First-principles data

Compound & Method & Result \\
\hline
KSmS$_2$(0001) covered by Tm(0001) & r2SCAN+rVV10 & shortest nearest-neighbor distance across the interface 3.79 angstrom; interface dipole Δ 1.18 eV \\
Fd-3m ZnGa2O4(100) on Fm-3m PbS(100) & r2SCAN+rVV10 & shortest nearest-neighbor distance across the interface 2.23 angstrom; interface dipole Δ 1.37 eV \\
MgF$_2$(110) covered by WSi$_2$(101), coincidence cell 3 & r2SCAN+rVV10 & shortest nearest-neighbor distance across the interface 1.91 angstrom; interface dipole Δ 0.570 eV \\
Fddd TiSi2(001) on Pnma SrSnO3(010) & r2SCAN+rVV10 & shortest nearest-neighbor distance across the interface 1.71 angstrom; interface dipole Δ 0.149 eV \\
InN(11-20) covered by RuAl(100) & r2SCAN+rVV10 & shortest nearest-neighbor distance across the interface 1.92 angstrom; interface dipole Δ 0.23 eV \\
Fm-3m AcH2(110) on F-43m ZnSe(110) & r2SCAN+rVV10 & shortest nearest-neighbor distance across the interface 1.72 angstrom; interface dipole Δ -1.77 eV \\
P63/mmc Hf(0001) on Pnma GdScO3(110) & r2SCAN+rVV10 & shortest nearest-neighbor distance across the interface 2.04 angstrom; interface dipole Δ 1.47 eV \\
MgCN$_2$(01-12) covered by Mo(110) & r2SCAN+rVV10 & shortest nearest-neighbor distance across the interface 2.14 angstrom; interface dipole Δ 1.78 eV \\
Fm-3m TiC(100) on Cmce LaOS(201) & r2SCAN+rVV10 & shortest nearest-neighbor distance across the interface 1.79 angstrom; interface dipole Δ 0.0871 eV \\
hexagonal CdSe(10-10) covered by Bi(01-12) & r2SCAN+rVV10 & shortest nearest-neighbor distance across the interface 3.13 angstrom; interface dipole Δ -0.843 eV \\
LiF(100) covered by Zr$_2$Si(211) & r2SCAN+rVV10 & shortest nearest-neighbor distance across the interface 2.22 angstrom; interface dipole Δ 2.03 eV \\
cubic ZrO$_2$(111) covered by monoclinic MoTe$_2$(001) & r2SCAN+rVV10 & shortest nearest-neighbor distance across the interface 3.26 angstrom; interface dipole Δ -0.430 eV \\
RbDyO$_2$(10-14) covered by Ni(110) & r2SCAN+rVV10 & shortest nearest-neighbor distance across the interface 1.96 angstrom; interface dipole Δ 2.83 eV \\
CdP$_2$(100) covered by cubic C(100) & r2SCAN+rVV10 & shortest nearest-neighbor distance across the interface 1.81 angstrom \\
Fm-3m TiC(100) on P63/mmc Sc2O2S(0001) & r2SCAN+rVV10 & shortest nearest-neighbor distance across the interface 2.00 angstrom; interface dipole Δ -0.10 eV \\
PbBi$_2$S$_4$(100) covered by YB$_4$(100) & r2SCAN+rVV10 & shortest nearest-neighbor distance across the interface 1.82 angstrom \\